Simulation summary

trigonal BaCaZn₂Si₂ (#164) by PET-OMAD-S (machine-learned potential) → min. optical phonon freq. at Γ (imag. as negative) 84.90 cm^-1
tetragonal lanthanum tantalate (#88), +3.6% biaxial strain in the (001) plane by HSE → min. optical phonon freq. at Γ (imag. as negative) 86.62 cm^-1
CsCl-type CoFe, -1.2% biaxial strain in the (110) plane by MACE-MPA-0 (machine-learned potential) → min. optical phonon freq. at Γ (imag. as negative) 219.9 cm^-1
zinc blende ZnS, -3% biaxial strain in the (111) plane by GGA-PBEsol → min. optical phonon freq. at Γ (imag. as negative) 296.3 cm^-1, orientation-averaged phonon thermal conductivity at 300 K 43.01 W/(m K), κL (⊥ c, 300 K) 40.55 W/(m K), κL,c(300 K) 47.93 W/(m K), directionally averaged lattice thermal conductivity at 300 K without isotope scattering 50.29 W/(m K); vs experimental value: ZnS (cubic, F-43m): thermal conductivity 27 W/(m K) (single crystal, undoped); unstrained ZnS (zincblende, F-43m): thermal conductivity 0.264 W/(cm K) (273 K)
monoclinic Sc₂MoAl₂Ga (#12), +5.4% shear strain between [010] and [100] by PET-OMAD-S (machine-learned potential) → min. optical phonon freq. at Γ (imag. as negative) 103.2 cm^-1
spinel ZnGa2O4 (Fd-3m), +3% uniaxial strain along [110], other dimensions held by r²SCAN → min. optical phonon freq. at Γ (imag. as negative) 128.1 cm^-1
V3IrPt2 (C2/m) by GGA-PBEsol → min. optical phonon freq. at Γ (imag. as negative) 92.48 cm^-1
orthorhombic LiNbS₃ (#38) by GGA-PBEsol → min. optical phonon freq. at Γ (imag. as negative) -135.7 cm^-1
rhombohedral Sn₃AsO₄F₃ (#146) by r²SCAN → min. optical phonon freq. at Γ (imag. as negative) 58.27 cm^-1, average ε∞ 3.467, long-wavelength refractive index n∞ averaged over polarisation directions 1.862, birefringence (ne − no) 0.027
infinite-layer CaCuO₂, +1% biaxial strain in the (100) plane by GGA-PBEsol → min. optical phonon freq. at Γ (imag. as negative) 100.2 cm^-1
orthorhombic SrZn₂AlSi (#44) by PET-OMat-S (machine-learned potential) → min. optical phonon freq. at Γ (imag. as negative) 98.01 cm^-1
monoclinic Ba₄Mg₂BiAsSb₂ (#6) by r²SCAN → min. optical phonon freq. at Γ (imag. as negative) 41.83 cm^-1
tetragonal LiCdPTe₄ (#82) by HSE12 → min. optical phonon freq. at Γ (imag. as negative) 28.58 cm^-1
LaIr2B2N (I4/mmm) by GGA-PBEsol → min. optical phonon freq. at Γ (imag. as negative) 105.1 cm^-1
monoclinic Tl₂PbI₄ (#12) by HSE → min. optical phonon freq. at Γ (imag. as negative) 20.24 cm^-1
rhombohedral Zr₄CN₃ (#166) by HSE → min. optical phonon freq. at Γ (imag. as negative) 125.0 cm^-1
tetragonal SrHgF₄ (#123) by BLYP → min. optical phonon freq. at Γ (imag. as negative) 94.40 cm^-1
tetragonal Ba₂As (#139), +3% biaxial strain in the (100) plane by GGA-PBEsol → min. optical phonon freq. at Γ (imag. as negative) -31.73 cm^-1
hawleyite (cadmium sulfide), +2.4% uniaxial strain along [111], other dimensions held by GGA-PBEsol → min. optical phonon freq. at Γ (imag. as negative) 221.6 cm^-1
tetragonal LaZnAl₂Sn (#107) by PET-OMAD-S (machine-learned potential) → min. optical phonon freq. at Γ (imag. as negative) 31.61 cm^-1
gamma-TiAl (P4/mmm), +3.6% shear strain between [001] and [110] by HSE → min. optical phonon freq. at Γ (imag. as negative) 263.4 cm^-1
tetragonal Zr₃CuZn₂ (#123), on the lattice of Ti3CuZn2 by HSE → min. optical phonon freq. at Γ (imag. as negative) 100.8 cm^-1
triclinic vanadium pentoxide (#2), -2% uniaxial strain along [100] by HSE06+D3(BJ) → min. optical phonon freq. at Γ (imag. as negative) 79.70 cm^-1
L12 MnPt₃ (#221), -0.8% biaxial strain in the (110) plane by GGA-PBEsol → min. optical phonon freq. at Γ (imag. as negative) 124.4 cm^-1
tetragonal Zr₃RuCd₂ (#123) by GGA-PBEsol → min. optical phonon freq. at Γ (imag. as negative) 63.30 cm^-1
hexagonal indium nitride (#187) by DFT-LDA → min. optical phonon freq. at Γ (imag. as negative) 192.2 cm^-1
HgGa4Bi4Te (R3m), on the lattice of HgGa4Sb4Te by r²SCAN → min. optical phonon freq. at Γ (imag. as negative) 13.85 cm^-1
rhombohedral ZnHfO₃ (#161) by SevenNet-0 (machine-learned potential) → min. optical phonon freq. at Γ (imag. as negative) 77.61 cm^-1
hexagonal hafnium ditelluride (#186), at 3 GPa by r²SCAN+D3(BJ) → min. optical phonon freq. at Γ (imag. as negative) 24.24 cm^-1
HgSb2S2Cl2 (C2/m) by GGA-PBEsol → min. optical phonon freq. at Γ (imag. as negative) 21.30 cm^-1
orthorhombic TaCuAl (#74) by MACE-MPA-0 (machine-learned potential) → min. optical phonon freq. at Γ (imag. as negative) 94.99 cm^-1
orthorhombic Hf₄PdZn (#65) by r²SCAN → min. optical phonon freq. at Γ (imag. as negative) 67.08 cm^-1